DFT results

crystal & space group & system & theory & result \\
\hline
GaNbO4 (gallium niobate) & C2/m & - & Boltzmann equation in r²SCAN & share of the lattice thermal conductivity that is tunnelling between modes at 300 K by the Boltzmann equation in r2SCAN 6.12 %; ratio of the best direction's lattice thermal conductivity to the worst's at 300 K by the Boltzmann equation in r2SCAN 1.51; lattice thermal conductivity in its worst direction at 300 K by the Boltzmann equation in r2SCAN 7.39 W/(m K); mean width of the phonons, as a share of their frequency, at 300 K by the Boltzmann equation in r2SCAN 2.39 %; mean lattice thermal conductivity at 300 K by the Boltzmann equation in r2SCAN 8.82 W/(m K); mean lattice thermal conductivity in r2SCAN at 300 K in grains of 20 nm 3.57 W/(m K) \\
hafnium titanium aluminum nitride (HfTi7Al2N6) & P3m1 & C substituting for N (site 2 of 6), with 16.7% carbon & r2SCAN & lattice constant a 3.019 Å; lattice constant c 23.66 Å; mean distance from the doped site to its 6 nearest neighbours 2.110 Å; change in volume per atom 1.010 % \\
Si7Ge9 & P3m1 & - & r2SCAN & lowest optical phonon at the zone centre (negative if imaginary) 39.46 cm⁻¹ \\
BaCr5Se8 & C2/m & - & r2SCAN & bulk modulus 62 GPa \\